According to r²SCAN+rVV10, the francium tin chloride FrSn2Cl5 (I4/mcm, No. 140) has a unit cell volume of 992.3 Å³ and a number of atoms in the cell of 32.

At the GGA-PBEsol level, the calcium osmium platinum silicide CaOsPtSi2 (I-4m2, No. 119) shows a cell volume of 166.7 Å³, a number of atoms in the cell of 10 and a volume per atom of 16.67 Å³.

According to SevenNet-l3i5 (machine-learned potential), the barium scandium selenide Ba2ScSe4 (I4/mmm, No. 139) has a conventional cell volume of 446.1 Å³, a number of formula units Z of 2 and a volume per atom of 31.87 Å³.

According to DFT-LDA, the Pt-Ni-Cu compound Pt2NiCu9 (P4/mmm, No. 123) has a unit cell volume of 139.2 Å³ and a number of formula units Z of 1.

At the r²SCAN level, olivine-type Cd2GeO4 shows a volume of the conventional unit cell (28 atoms) of 385.0 Å³.

According to GGA-PBEsol, Zr7Pb3C4H4 (R-3m, No. 166) has a unit cell volume (hexagonal axes) of 791.1 Å³, a number of atoms in the cell of 54 and a volume per atom of 14.65 Å³.

According to rVV10, AlBNSb (P3m1) has a conventional cell volume of 177.9 Å³, a number of formula units Z of 3 and a volume per atom of 14.82 Å³.

At the r²SCAN level, Sr7In (Cmcm) shows a conventional cell volume (32 atoms) of 1621 Å³.

At the PET-MAD-S 1.6 (machine-learned potential) level, Fr2PI5 (I4mm) shows a unit cell volume (16 atoms) of 769.2 Å³.

At the r²SCAN level, the Ti-Fe-Pd compound Ti3Fe2Pd (P4/mmm, No. 123) shows a conventional cell volume (6 atoms) of 85.02 Å³ and a volume per atom of 14.17 Å³.

According to GGA-PBEsol, the gallium aluminum arsenide Ga3AlAs4 (Pm, No. 6) has a cell volume V of 184.0 Å³ and a number of formula units Z of 1.

According to r²SCAN, antiperovskite Ca3SnO (Pm-3m, No. 221) has a cell volume (Z = 1) of 111.8 Å³.

According to r²SCAN, the iron oxide Fe5O8 (P-1, No. 2) has a volume of the conventional unit cell of 130.5 Å³ and a number of formula units Z of 1.

At the r²SCAN+rVV10 level, C13H9N3O6S4 (P-1, No. 2) shows a cell volume V of 798.7 Å³ and a number of atoms in the cell of 70.

According to GGA-PBEsol, the strontium lanthanum platinum phosphide SrLaPt2P2 (P-3m1, No. 164) has a cell volume V (6 atoms) of 126.1 Å³ and a volume per atom of 21.01 Å³.

According to PET-OMat-S (machine-learned potential), the titanium palladium sulfide TiPdS2 (P-6m2, No. 187) has a volume of the unit cell of 72.13 Å³, a number of atoms in the cell of 4 and a volume per atom of 18.03 Å³.

According to GGA-PBEsol, TiZrGe2O8 (I-4m2, No. 119) has a cell volume (24 atoms) of 266.9 Å³.

At the r²SCAN level, the strontium aluminum thorium oxide SrAl2ThO6 (P4/mmm, No. 123) shows a unit cell volume (Z = 1) of 107.4 Å³.

According to r²SCAN+rVV10, Na3LuBr6 (P21/c) has a unit cell volume of 561.0 Å³, a number of formula units Z of 2 and a volume per atom of 28.05 Å³.

At the MACE-MPA-0 (machine-learned potential) level, NbMn4In (F-43m) shows a unit cell volume (24 atoms) of 325.2 Å³ and a volume per atom of 13.55 Å³.

At the r²SCAN+U+rVV10 level, the lithium manganese titanium chloride LiMnTiCl6 (P312, No. 149) shows a unit cell volume of 198.4 Å³, a number of atoms in the cell of 9 and a volume per atom of 22.04 Å³.

At the GGA-PBE level, the Co-Ni-Cu compound CoNi2Cu3 (Pmmm, No. 47) shows a unit cell volume of 68.16 Å³ and a number of formula units Z of 1.

At the r²SCAN level, SrLaNO (R3m) shows a unit cell volume (hexagonal axes) of 217.7 Å³ and a number of atoms in the cell of 12.

According to r²SCAN, the rhodium arsenide Rh2As (Fm-3m, No. 225) has a volume of the unit cell (12 atoms) of 184.8 Å³ and a volume per atom of 15.40 Å³.